DFT results

According to r2SCAN with spin–orbit coupling, n-type carriers in CaSi2O5 (P-1) has a Seebeck coefficient at 300 K (doping 1e+18 per cm³) of -396 μV/K, a Seebeck coefficient at 300 K (doping 1e+19 per cm³) of -206 μV/K and a Seebeck coefficient at 300 K (doping 1e+20 per cm³) of -65 μV/K.

According to HSE06 with spin–orbit coupling, n-type carriers in SiO2 (R-3) has a Seebeck coefficient at 300 K (doping 1e+18 per cm³) of -430 μV/K, a Seebeck coefficient at 300 K (doping 1e+19 per cm³) of -238 μV/K and a Seebeck coefficient at 300 K (doping 1e+20 per cm³) of -83 μV/K.

According to r2SCAN with spin–orbit coupling, n-type carriers in Zn2BaSi2O7 (Cmcm) has a Seebeck coefficient at 300 K (doping 1e+18 per cm³) of -383 μV/K, a Seebeck coefficient at 300 K (doping 1e+19 per cm³) of -194 μV/K and a Seebeck coefficient at 300 K (doping 1e+20 per cm³) of -59 μV/K.

At the HSE06 with spin–orbit coupling level, hole transport in Sb2TeS2 (R3m) shows a Seebeck coefficient at 300 K (doping 1e+18 per cm³) of 535 μV/K, a Seebeck coefficient at 300 K (doping 1e+19 per cm³) of 342 μV/K, a Seebeck coefficient at 300 K (doping 1e+20 per cm³) of 176 μV/K and a Seebeck coefficient at 300 K (doping 1e+21 per cm³) of 57 μV/K.

According to HSE06 with spin–orbit coupling, n-type carriers in PtSiSb (Pbca) has a Seebeck coefficient at 300 K (doping 1e+18 per cm³) of -490 μV/K, a Seebeck coefficient at 300 K (doping 1e+19 per cm³) of -293 μV/K, a Seebeck coefficient at 300 K (doping 1e+20 per cm³) of -106 μV/K and a Seebeck coefficient at 300 K (doping 1e+21 per cm³) of -48 μV/K.

According to r2SCAN with spin–orbit coupling, n-type carriers in AsTeSe3 (P21/m) (remark: The undoped crystal's own electrons and holes change the coefficient by 10 μV/K or more up to 10²¹ per cm³ at 300 K, up to 10²¹ at 600 K and up to 10²¹ at 900 K, and the second set's often at heavier doping and lower temperature too. Those values, of which some even have their sign reversed, hang on the overlap, and on giving electrons and holes the same relaxation time. r2SCAN can close a real gap. HSE06 gives these bands no gap) has a Seebeck coefficient at 300 K (doping 1e+18 per cm³) of 1 μV/K, a Seebeck coefficient at 300 K (doping 1e+19 per cm³) of 1 μV/K, a Seebeck coefficient at 300 K (doping 1e+20 per cm³) of 2 μV/K and a Seebeck coefficient at 300 K (doping 1e+21 per cm³) of -1 μV/K.

At the r2SCAN with spin–orbit coupling level, n-type carriers in K2SrCr2O8 (potassium strontium chromium oxide) (R-3m) shows a Seebeck coefficient at 300 K (doping 1e+18 per cm³) of -739 μV/K, a Seebeck coefficient at 300 K (doping 1e+19 per cm³) of -541 μV/K, a Seebeck coefficient at 300 K (doping 1e+20 per cm³) of -344 μV/K and a Seebeck coefficient at 300 K (doping 1e+21 per cm³) of -155 μV/K.

At the r2SCAN with spin–orbit coupling level, hole transport in Pb2O3 (lead oxide) (P21/c) (remark: The undoped crystal's own electrons and holes change the coefficient by 10 μV/K or more up to 10¹⁸ per cm³ at 900 K, and the second set's often at heavier doping and lower temperature too. Those values hang on the gap, and on giving electrons and holes the same relaxation time. r2SCAN usually makes a gap too narrow. HSE06 gives these bands a gap of 1.97 eV) shows a Seebeck coefficient at 300 K (doping 1e+18 per cm³) of 662 μV/K, a Seebeck coefficient at 300 K (doping 1e+19 per cm³) of 464 μV/K, a Seebeck coefficient at 300 K (doping 1e+20 per cm³) of 268 μV/K and a Seebeck coefficient at 300 K (doping 1e+21 per cm³) of 94 μV/K.